Computed values

crystal	symmetry	system	method	remark	result	expt.
PtTiGe	No. 194	-	PBEsol+DMFT	-	electronic specific-heat coefficient γ 7.137 mJ/(mol K²)	-
Pt3RuU2Si4	No. 115	-	r²SCAN	-	hull distance 0.0 meV/atom; atomisation energy per atom 6.25 eV atom⁻¹; density of states at the Fermi level 0.32 per eV per atom; γ_band 7.4 mJ/(mol K²); density 12.34 g cm⁻³; formation energy with SOC -0.952 eV atom⁻¹	-
AlAcIO6	No. 149	-	r²SCAN	-	hull distance 76 meV/atom; atomisation energy per atom 4.92 eV atom⁻¹; density of states at the Fermi level 0.09 per eV per atom; γ_band 1.80 mJ/(mol K²); density 6.28 g cm⁻³; formation energy with SOC -2.079 eV atom⁻¹	-
RbCr(C2O4)2·2H2O	C2/m	-	r2SCAN+U	-	constant-volume heat capacity at 50 K 68 J/(mol K); constant-volume heat capacity at 100 K 128 J/(mol K); constant-volume heat capacity at 200 K 210 J/(mol K); constant-volume heat capacity at 298 K 270 J/(mol K); constant-volume heat capacity at 600 K 372 J/(mol K); constant-volume heat capacity at 1000 K 430 J/(mol K)	-
USc3Li4S8	No. 166	-	r²SCAN	-	hull distance 31 meV/atom; atomisation energy per atom 4.90 eV atom⁻¹; density of states at the Fermi level 0.10 per eV per atom; γ_band 3.8 mJ/(mol K²); density 3.63 g cm⁻³; formation energy with SOC -1.929 eV atom⁻¹	-
VCo3Zn2	Cmmm	-	r²SCAN	-	hull distance 34 meV/atom; atomisation energy per atom 3.72 eV atom⁻¹; density of states at the Fermi level 0.36 per eV per atom; γ_band 5.04 mJ/(mol K²); density 8.49 g cm⁻³	-
Zn2Sr2O2TeSe	No. 156	-	r²SCAN	-	constant-volume heat capacity at 50 K 63.2 J/(mol K); constant-volume heat capacity at 100 K 120.8 J/(mol K); constant-volume heat capacity at 200 K 165.6 J/(mol K); constant-volume heat capacity at 298 K 181.6 J/(mol K); constant-volume heat capacity at 600 K 194.4 J/(mol K); constant-volume heat capacity at 1000 K 197.6 J/(mol K)	-
amorphous tin zinc magnesium gallium oxide (Sn0.31Zn0.3Mg0.24Ga0.15O1.385)	-	-	r2SCAN+rVV10	a learned potential made the glass	vibrational entropy at 300 K 2.39 k_B per atom; zero-point vibrational energy 66.7 meV/atom	-
Fe6Ca2SrAs6	No. 12	-	r²SCAN	-	hull distance 8 meV/atom; atomisation energy per atom 4.01 eV atom⁻¹; density of states at the Fermi level 0.10 per eV per atom; γ_band 3.6 mJ/(mol K²); density 5.53 g cm⁻³	-
ZnNi2IrSc4	No. 166	uniaxial strain ∥ [1-100]: -1%	PBEsol+DMFT	-	electronic specific-heat coefficient γ 14.064 mJ/(mol K²)	-
BiRbO3	No. 221	-	a learned potential, harmonic, on a structure that the potential relaxed and DFT didn't	-	first phononic band gap edge ratio from a machine-learned interatomic potential (upper/lower, 1 when there is no gap) 1.03; MLIP zero-point energy E_ZPE 43.8 meV/atom; S_vib (298 K, MLIP) 143.5 J/(mol K); octahedral rotation mode frequency from a machine-learning interatomic potential (negative values denote imaginary modes) 47 cm^-1	-
AlHf2C MAX phase	No. 194	-	r²SCAN	-	hull distance 24 meV/atom; atomisation energy per atom 6.75 eV atom⁻¹; density of states at the Fermi level 0.27 per eV per atom; γ_band 2.52 mJ/(mol K²); density 9.94 g cm⁻³; formation energy with SOC -0.772 eV atom⁻¹	density 9.94 g/cm³ (theoretical density from lattice parameters)
L10 PtCo	-	-	PBEsol+DMFT	-	electronic specific-heat coefficient γ 43.40 mJ/(mol K²)	-
HgPtCs2	No. 164	-	r²SCAN	-	hull distance 0.0 meV/atom; atomisation energy per atom 2.13 eV atom⁻¹; density of states at the Fermi level 0.35 per eV per atom; γ_band 3.28 mJ/(mol K²); density 6.71 g cm⁻³; formation energy with SOC -0.242 eV atom⁻¹	-
NbSiSb	No. 129	(100) facet, slab thickness = 3.6 Å	PBEsol+DMFT	-	electronic specific-heat coefficient γ 10.983 mJ/(mol K²)	-
PtCs2H4	No. 136	-	r²SCAN	-	constant-volume heat capacity at 50 K 60.9 J/(mol K); constant-volume heat capacity at 100 K 73.5 J/(mol K); constant-volume heat capacity at 200 K 90.3 J/(mol K); constant-volume heat capacity at 298 K 105.7 J/(mol K); constant-volume heat capacity at 600 K 135.8 J/(mol K); constant-volume heat capacity at 1000 K 154.7 J/(mol K)	-